Computed values

| Compound | Space group | Case | Method | Result |
|---|---|---|---|---|
| triclinic Mn4AsCl5 | P-1, No. 2 | - | r2SCAN+U+rVV10 | mass density 3.53 g/cm^3 |
| tetragonal BeMnF4 | I-4, No. 82 | - | PBE | mass density 1.90 g/cm^3; atomisation energy per atom 4.78 eV/atom |
| triclinic V2MoO8 | P1, No. 1 | non-spin-polarized | r2SCAN+rVV10 | mass density 3.82 g/cm^3; atomisation energy per atom 5.82 eV/atom |
| Hf2N | P-3m1 | - | r2SCAN | mass density 13.25 g/cm^3; atomisation energy per atom 7.20 eV/atom; electronic density of states at the Fermi level N(E_F) 0.71 per eV per atom |